LDA run on Pt3Ir (space group Pmmm) finished: volume of the conventional unit cell = 58.02 Å³, number of atoms in the cell = 4
AM05 run on SnCaPb2Te4 (space group P2/m) finished: unit-cell volume = 262.5 Å³, number of formula units Z = 1
PBEsol run on VK3O4 (space group I-42m) finished: cell volume V = 317.1 Å³, number of atoms in the cell = 16
r2SCAN run on Pd3EuB (space group Pm-3m) finished: volume of the conventional unit cell = 81.60 Å³, number of atoms in the cell = 5
r2SCAN+rVV10 run on ordered SnSe0.5S1.5 (space group R-3m) finished: cell volume V (hexagonal axes, 36 atoms) = 871.4 Å³
r2SCAN run on B2 TiRh (space group Pm-3m) finished: unit cell volume (Z = 1) = 29.63 Å³
HSE06 run on GaV5 (space group Cmmm) finished: cell volume V = 159.5 Å³, number of formula units Z = 2
r2SCAN run on SnPdPr (space group Pnma) finished: conventional cell volume (12 atoms) = 286.8 Å³
r2SCAN run on Mg3La2Li (space group P4_332) finished: cell volume V (Z = 4) = 669.4 Å³
rev-vdW-DF2 run on AlY3N2 (space group P6_3/mmc) finished: cell volume V = 219.1 Å³, number of formula units Z = 2, volume per atom = 18.26 Å³
r2SCAN run on HfPd2O6 (space group Pnnm) finished: unit cell volume = 203.2 Å³, number of formula units Z = 2, volume per atom = 11.29 Å³
TPSS run on Al2Ta3Ti3C4 (space group P3m1) finished: volume of the unit cell (Z = 1) = 154.4 Å³, volume per atom = 12.87 Å³
PET-MAD-S 1.6 (machine-learned potential) run on Ag3KF6 (space group Cmmm) finished: conventional cell volume (Z = 2) = 332.1 Å³
r2SCAN+rVV10 run on Zn2HgMg2Se5 (space group I-4m2) finished: conventional cell volume = 502.0 Å³, number of atoms in the cell = 20
PBEsol run on Mn4N (space group P-43m) (remark: doubtful) finished: unit cell volume = 50.60 Å³, number of formula units Z = 1, volume per atom = 10.12 Å³
r2SCAN run on CuY2Se (space group Cmcm) finished: unit-cell volume (16 atoms) = 368.3 Å³
r2SCAN run on CdBa2PoO6 (space group Fm-3m) finished: conventional cell volume = 622.8 Å³, number of atoms in the cell = 40
PBEsol run on wurtzite MgSe finished: cell volume V (Z = 2) = 104.6 Å³, volume per atom = 26.14 Å³
optB88-vdW run on HfGeSiN4 (space group Cm) finished: cell volume V (Z = 4) = 310.7 Å³, volume per atom = 11.09 Å³
HSEsol run on MoW8Lu15O48 (space group P1) finished: volume of the unit cell = 838.8 Å³, number of atoms in the cell = 72
r2SCAN+rVV10 run on PrIF2 (space group P-3m1) finished: unit cell volume (4 atoms) = 95.16 Å³
PBEsol run on CrZrN2 (space group P-6m2) finished: conventional cell volume = 40.17 Å³, number of atoms in the cell = 4
PBE+D3 run on delta-AlO2H (space group Pmn2_1) finished: unit cell volume (8 atoms) = 56.88 Å³
r2SCAN run on Sn2Al3FeZr3 (space group P-62m) finished: conventional cell volume = 171.5 Å³, number of formula units Z = 1, volume per atom = 19.05 Å³
r2SCAN+U run on VLi2IO7 (space group P-1) finished: unit cell volume = 235.2 Å³, number of atoms in the cell = 22
r2SCAN run on NiGd2As2 (space group P6_3/mmc) finished: cell volume = 211.9 Å³, number of formula units Z = 2
r2SCAN run on SnZnLi2 (space group F-43m) finished: unit-cell volume (Z = 4) = 270.8 Å³
r2SCAN+SOC run on ordered W0.5Mo0.5C (space group P-6) finished: unit-cell volume (12 atoms) = 132.7 Å³
revTPSS run on BiAgCs2Cl6 double perovskite finished: volume of the unit cell = 1278 Å³, number of atoms in the cell = 40
r2SCAN run on Nb5TiC3 (space group P31m) finished: volume of the conventional unit cell = 125.3 Å³, number of formula units Z = 1
SevenNet-l3i5 (machine-learned potential) run on CuHfGe (space group P4/nmm) finished: volume of the unit cell (Z = 2) = 96.91 Å³
HSE06 run on Sc3YO6 (space group Ia-3) finished: cell volume = 1006 Å³, number of formula units Z = 8